Calculated properties

We ran PET-OMAD-S (machine-learned potential) on GaAl3As4 (space group Pm) and found that its unit cell volume is 183.0 Å³, its number of formula units Z is 1 and its volume per atom is 22.87 Å³.